Computed values

* Hf3Te4 (C2/m), element: Te: a learned potential, harmonic, on a structure that the potential relaxed and DFT didn't ratio of the lowest phonon gap's upper edge to its lower (1 if there is no gap) by a learned potential 1, zero-point energy by a learned potential 22.1 meV per atom, vibrational entropy at 298 K by a learned potential 291.9 J/(mol K), mean frequency of Te's vibrations by a learned potential 128 cm⁻¹, root-mean-square displacement of Te along one axis at 298 K by a learned potential 0.085 Å
* LiPdGa₂ (Fm-3m): PBEsol lowest optical phonon at the zone centre (negative if imaginary) 147.9 cm⁻¹, mean linear thermal expansion coefficient at 300 K 18.66 10⁻⁶/K, mean Grüneisen parameter at 300 K 2.036, heat capacity at constant pressure at 300 K 95.56 J/(mol K), entropy at 298.15 K 134.36 J/(mol K)
* sphalerite zinc telluride (ZnTe), at p = 3 GPa: PBEsol heat capacity at constant pressure at 300 K 47.90 J/(mol K), entropy at 298.15 K 80.08 J/(mol K) [lab value: ZnTe (F-43m) at ambient pressure: heat capacity 11.9 cal/(mol K); ZnTe (zincblende, F-43m) at ambient pressure: standard entropy 77.8 J/(mol K) (298 K)]
* IrPt (P4/mmm): PET-OMAD-S (machine-learned potential) mean linear thermal expansion coefficient at 300 K 6.657 10⁻⁶/K, mean Grüneisen parameter at 300 K 2.166, heat capacity at constant pressure at 300 K 48.68 J/(mol K), entropy at 298.15 K 73.66 J/(mol K)